crystal; symmetry; method; remark; result
Ga4SbAs3; P3m1, #156; DFT (r2SCAN); -; "volume of the unit cell 194.1 Å³; number of formula units Z 1; volume per atom 24.27 Å³"
NaCoTaO4; P1, #1; r2SCAN+U; -; "conventional cell volume (Z = 9) 713.8 Å³; volume per atom 11.33 Å³"
In5GaP4Sb2; C222, #21; HISS; -; "unit-cell volume 647.6 Å³; number of formula units Z 2"
HfGeO4; Cmmm, #65; DFT (LDA); -; unit cell volume (Z = 2) 128.9 Å³
MgPb3O4; P-43m, #215; hybrid DFT (HSE06); -; "cell volume 151.7 Å³; number of formula units Z 1; volume per atom 18.97 Å³"
TiSi; Cmmm, #65; DFT (PBE); -; "unit cell volume (Z = 2) 58.45 Å³; volume per atom 14.61 Å³"
α-quartz SiO2; P3_121, #152; DFT (PBE); -; "volume of the conventional unit cell 120.9 Å³; number of formula units Z 3"
TiReFeAl; F-43m, #216; DFT (r2SCAN); -; cell volume (Z = 4) 223.7 Å³
TiO2(B); C2/m; rigid-ion Morse (force field); doubtful: it relaxed to a cell whose proportions differ from the given one's by over 8%; unit cell volume (24 atoms) 294.1 Å³
1T-HfSe2; P-3m1; DFT (LDA); -; "conventional cell volume (3 atoms) 69.95 Å³; volume per atom 23.32 Å³"
α-Zr; P63/mmc; PET-MAD-S 1.6 (machine-learned potential); -; unit cell volume (2 atoms) 47.21 Å³
Hf3TeSe2S3; Cm, #8; r2SCAN+rVV10; -; cell volume V (18 atoms) 466.7 Å³
KYbSiS4; P21; optB88-vdW; -; "unit-cell volume 340.3 Å³; number of atoms in the cell 14"
Ba2AuN2; C2/c; DFT (r2SCAN); -; "unit cell volume 498.0 Å³; number of atoms in the cell 20"
In4SeS3; Pm, #6; DFT (LDA); -; "cell volume V 184.1 Å³; number of formula units Z 1"
RhCd; Pm-3m, #221; DFT (r2SCAN); -; "cell volume 32.54 Å³; number of formula units Z 1; volume per atom 16.27 Å³"